Computed values

Task: estimate the GFN1-xTB (tight binding) result for trigonal W4S7Se [P3m1, No. 156] (remark: doubtful: it relaxed to a cell whose proportions differ from the given one's by over 8%).
Answer: cell volume (12 atoms) 207.0 Å³